Simulation summary

Formula & Space group & Method & RPA surface energy [J m⁻²] \\
\hline
rhombohedral Sc$_2$SiTe & #166 & RPA on RPBE's orbitals, for r2SCAN+rVV10's lowest face & 0.80 \\